Within HSE06, ordered Hf₀.₅Zr₀.₅MoSi (space group #107) is found to have a cell volume V of 202.1 Å³ and a number of atoms in the cell of 12.
Ba₂Ag₃Sb₅ (space group #15) was studied in r2SCAN+rVV10, where its conventional cell volume (Z = 4) equals 1148 Å³.
Within r2SCAN+rVV10, LaCoGe (space group #109) is found to have a cell volume of 247.6 Å³ and a number of atoms in the cell of 12.
LaRuZn (space group #187) was studied in LDA, where its unit-cell volume (Z = 1) equals 61.19 Å³.
Within PET-OMat-S (machine-learned potential), SrMgAsCl (space group #160) is found to have a unit-cell volume (hexagonal axes, Z = 3) of 346.5 Å³.
Be₂In₂O₅ (space group #2) was studied in r2SCAN, where its volume of the conventional unit cell (18 atoms) equals 207.4 Å³.
Within r2SCAN, CuPt3Cd8 (space group Pm-3m) is found to have a volume of the conventional unit cell (Z = 1) of 255.3 Å³ and a volume per atom of 21.27 Å³.
Within PBEsol, MoWRu₅Cu (space group #38) is found to have a volume of the conventional unit cell of 217.6 Å³ and a number of formula units Z of 2.
Within PBE, TaMo₂ (space group #139) is found to have a volume of the conventional unit cell of 99.19 Å³, a number of atoms in the cell of 6 and a volume per atom of 16.53 Å³.
Within r2SCAN, TiAuIn₂ (space group #123) is found to have a volume of the unit cell (4 atoms) of 76.54 Å³ and a volume per atom of 19.13 Å³.
Within r2SCAN, Mo₆Sn₂O (space group #225) is found to have a conventional cell volume (36 atoms) of 561.2 Å³ and a volume per atom of 15.59 Å³.
Within PBEsol, Zr₂PdPtIn₄ (space group #123) is found to have a cell volume V (8 atoms) of 154.1 Å³.
Within PBEsol, AlB₄As₅ (space group #44) is found to have a unit cell volume of 305.2 Å³, a number of formula units Z of 2 and a volume per atom of 15.26 Å³.
Within PBEsol, double perovskite dicesium sodium yttrium hexachloride is found to have a cell volume (Z = 4) of 1210 Å³.
ScCuSTe (space group #12) was studied in SevenNet-l3i5+D3(BJ) (machine-learned potential), where its unit cell volume (16 atoms) equals 331.7 Å³ and its volume per atom equals 20.73 Å³.
Within r2SCAN, TlAgO2 (space group P63/mmc) is found to have a unit-cell volume of 130.6 Å³, a number of atoms in the cell of 8 and a volume per atom of 16.33 Å³.
Within GFN1-xTB (tight binding), ordered Sn₀.₁₂₅Si₀.₃₇₅Ge₀.₅ (space group #6) is found to have a volume of the unit cell of 192.8 Å³ and a number of atoms in the cell of 8.
HfIrCuAl (space group #44) was studied in MACE-MPA-0 (machine-learned potential), where its unit-cell volume (Z = 2) equals 124.2 Å³.
Within optB88-vdW, TlNiScF₆ (space group #149) is found to have a unit cell volume (9 atoms) of 148.6 Å³.
Within PBE, Pt₃ZnS₅O (space group #38) is found to have a conventional cell volume of 364.4 Å³, a number of formula units Z of 2 and a volume per atom of 18.22 Å³.
Mg2Ga2Te5 (space group P-3m1) was studied in HSE06+D3, where its cell volume (Z = 1) equals 253.1 Å³ and its volume per atom equals 28.12 Å³.
Within PET-OMat-S (machine-learned potential), TaFeGa₅ (space group #123) is found to have a conventional cell volume of 110.2 Å³ and a number of atoms in the cell of 7.
Within PBEsol, Ga₅In₃N₆As₂ (space group #156) is found to have a volume of the conventional unit cell of 245.2 Å³, a number of formula units Z of 1 and a volume per atom of 15.32 Å³.
Within revTPSS, dwornikite (NiSO₄·H₂O) is found to have a conventional cell volume of 350.3 Å³, a number of formula units Z of 4 and a volume per atom of 9.730 Å³.
Cu₈Cd₃Sn₄MoTe₈Se₈ (space group #44) was studied in r2SCANh, where its unit cell volume equals 1729 Å³ and its number of formula units Z equals 2.
Within r2SCAN, CdNi₄Ga₃ (space group #166) is found to have a unit cell volume (hexagonal axes, 24 atoms) of 305.9 Å³.
Within r2SCAN, GdCoGa2 (space group Cmmm) is found to have a cell volume (16 atoms) of 291.8 Å³.
Sc₂Se₂Te (space group #71) was studied in r2SCAN+SOC, where its unit cell volume equals 270.4 Å³ and its number of atoms in the cell equals 10.
CsPbInCl₆ (space group #149) was studied in r2SCAN+rVV10, where its cell volume V equals 322.6 Å³, its number of atoms in the cell equals 9 and its volume per atom equals 35.85 Å³.
Within HSE06+D3, Sr₂Cd₃I₁₀ (space group #12) is found to have a unit cell volume of 1134 Å³ and a number of atoms in the cell of 30.
HfPtSSe3 (space group Pm) was studied in rVV10, where its unit-cell volume equals 138.4 Å³, its number of atoms in the cell equals 6 and its volume per atom equals 23.07 Å³.
Within PBEsol, Mn6RuPd (space group Pm-3) (remark: not the ground state) is found to have a unit-cell volume (8 atoms) of 92.85 Å³ and a volume per atom of 11.61 Å³.